First-principles data

Task: estimate the r2SCAN with spin-orbit coupling result for Bi2TeSe2 [No. 156].
Answer: single-axis share of the spin texture at the conduction band minimum in r²SCAN 50 % and r2SCAN VBM valley splitting 0.000 meV

Task: estimate the r2SCAN with spin-orbit coupling result for AgInTe2 [P-4m2].
Answer: single-axis share of the spin texture at the conduction band minimum in r²SCAN 50 %, r2SCAN spin splitting at the conduction band minimum 3 meV, r2SCAN spin splitting at the valence band maximum 7 meV, r²SCAN linear spin-splitting constant α_CBM 0.67 eV Å and linear spin-splitting coefficient at the valence band maximum (r2SCAN) 1.01 eV Å

Task: estimate the r2SCAN with spin-orbit coupling result for alpha-HC(NH2)2SnI3 [No. 38].
Answer: single-axis share of the spin texture at the conduction band minimum in r²SCAN 98 %, r2SCAN spin splitting at the conduction band minimum 69 meV, spin-orbit split-off energy ΔSO of the conduction band in r2SCAN 0.370 eV, r2SCAN share of the spin texture along one axis near the VBM 68 % and r2SCAN spin splitting at the valence band maximum 83 meV

Task: estimate the r2SCAN with spin-orbit coupling result for In3AsTe3 [No. 25].
Answer: single-axis share of the spin texture at the conduction band minimum in r²SCAN 97 %, r2SCAN spin splitting at the conduction band minimum 58 meV, r2SCAN spin splitting at the valence band maximum 65 meV, Rashba coupling strength αR at the bottom of the conduction band in r2SCAN 2.13 eV Å and r2SCAN VBM valley splitting 0.000 meV

Q: What does r2SCAN with spin-orbit coupling give for Ag3TeI [Pc]?
A: The single-axis share of the spin texture at the conduction band minimum in r²SCAN is 69 %, the r2SCAN spin splitting at the conduction band minimum is 32 meV, the r2SCAN share of the spin texture along one axis near the VBM is 95 %, the r2SCAN spin splitting at the valence band maximum is 124 meV and the Rashba coupling strength αR at the bottom of the conduction band in r2SCAN is 0.72 eV Å.

Q: What does r2SCAN with spin-orbit coupling give for Rb3SnBiH2 [No. 160]?
A: The single-axis share of the spin texture at the conduction band minimum in r²SCAN is 50 %, the r2SCAN spin splitting at the conduction band minimum is 20 meV, the r2SCAN spin splitting at the valence band maximum is 0.000 meV, the Rashba coupling strength αR at the bottom of the conduction band in r2SCAN is 1.41 eV Å and the Rashba parameter at the VBM (r2SCAN) is 0.01 eV Å.

Q: What does r2SCAN with spin-orbit coupling give for CuInSnSe4 [I-4]?
A: The single-axis share of the spin texture at the conduction band minimum in r²SCAN is 50 %, the r2SCAN spin splitting at the conduction band minimum is 1 meV, the r2SCAN spin splitting at the valence band maximum is 0.000 meV, the r2SCAN valence-band split-off energy is 0.180 eV and the Rashba coupling strength αR at the bottom of the conduction band in r2SCAN is 0.17 eV Å.

Q: What does r2SCAN with spin-orbit coupling give for Pb3In2Se3Cl2 [No. 160]?
A: The single-axis share of the spin texture at the conduction band minimum in r²SCAN is 50 %, the r2SCAN spin splitting at the conduction band minimum is 149 meV, the r2SCAN share of the spin texture along one axis near the VBM is 50 %, the r2SCAN spin splitting at the valence band maximum is 44 meV and the Rashba coupling strength αR at the bottom of the conduction band in r2SCAN is 2.29 eV Å.

Q: What does r2SCAN with spin-orbit coupling give for Hf3Pd4Bi4 [No. 38]?
A: The single-axis share of the spin texture at the conduction band minimum in r²SCAN is 55 % and the r2SCAN VBM valley splitting is 0.000 meV.